First-principles data

At the r2SCAN meta-GGA level, Sc2ZrN3 [Immm] shows an elastic constant (C44) of 173 GPa, an elastic constant (C55) of 177 GPa and an elastic constant (C66) of 176 GPa.

According to r2SCAN meta-GGA, Ga3Pd4MgSr2 [P-4m2] has an elastic constant (C11) of 110 GPa, an elastic constant (C12) of 51.5 GPa, an elastic constant (C13) of 74.7 GPa, an elastic constant (C33) of 98.7 GPa, an elastic constant (C44) of 29.3 GPa and an elastic constant (C66) of 13.1 GPa.

According to r2SCAN+rVV10, La8Sb3PTe4 [R-3m] has an elastic constant (C11) of 103 GPa, an elastic constant (C12) of 31.8 GPa, an elastic constant (C13) of 47.3 GPa, an elastic constant (C33) of 84.9 GPa, an elastic constant (C44) of 50.5 GPa and an elastic constant (C14) of -22.2 GPa.

At the r2SCAN+rVV10 level, HfScTe4 [P2/m] shows an elastic constant (C46) of -4.0 GPa.

At the r2SCAN+rVV10 level, SrYCuTeSe2 [Cmcm] (remark: elastically unstable) shows an elastic constant (C44) of -14.0 GPa, an elastic constant (C55) of 28.2 GPa and an elastic constant (C66) of 34.7 GPa.

At the r2SCAN meta-GGA level, rhodium monosilicide [P2_1/c] shows an elastic constant (C46) of 20.3 GPa.

At the r2SCAN+rVV10 level, Bi4ScY2La [P2/m] shows an elastic constant (C44) of 48.5 GPa, an elastic constant (C55) of 48.4 GPa, an elastic constant (C66) of 35.0 GPa, an elastic constant (C15) of -18.1 GPa, an elastic constant (C25) of 18.5 GPa and an elastic constant (C35) of 0.1 GPa.

According to r2SCAN meta-GGA, VFeCoRh [I-4m2] has an elastic constant (C11) of 245 GPa, an elastic constant (C12) of 183 GPa, an elastic constant (C13) of 151 GPa, an elastic constant (C33) of 215 GPa, an elastic constant (C44) of 109 GPa and an elastic constant (C66) of 156 GPa.

According to r2SCAN+rVV10, Bi2GeSe4 [R3m] has an elastic constant (C11) of 85.6 GPa, an elastic constant (C12) of 26.6 GPa, an elastic constant (C13) of 20.7 GPa, an elastic constant (C33) of 36.7 GPa, an elastic constant (C44) of 23.0 GPa and an elastic constant (C14) of 11.4 GPa.

According to r2SCAN meta-GGA, AlBaGe3 [Fmm2] has an elastic constant (C11) of 99.8 GPa, an elastic constant (C12) of 60.8 GPa, an elastic constant (C13) of 22.8 GPa, an elastic constant (C22) of 97.6 GPa, an elastic constant (C23) of 22.2 GPa and an elastic constant (C33) of 118 GPa.

At the r2SCAN+rVV10 level, MgK2Cl4 [I4/mmm] shows an elastic constant (C11) of 53.6 GPa, an elastic constant (C12) of 11.4 GPa, an elastic constant (C13) of 15.7 GPa, an elastic constant (C33) of 53.1 GPa, an elastic constant (C44) of 8.0 GPa and an elastic constant (C66) of 14.8 GPa.

According to r2SCAN meta-GGA, SrY2IrO6 [P21/c] has an elastic constant (C46) of 4.4 GPa.